Simulation summary

At the r2SCAN+U level, Li<sub>5</sub>Fe<sub>3</sub>Ga<sub>2</sub>O<sub>10</sub> in Pm, No. 6 shows an energy above competing phases of 26 meV/atom. According to r2SCAN, Hf<sub>3</sub>Mo<sub>2</sub>C<sub>4</sub> in C2/m, No. 12 has an energy above competing phases of 49 meV/atom and a states at Fermi level of 0.40 per eV per atom.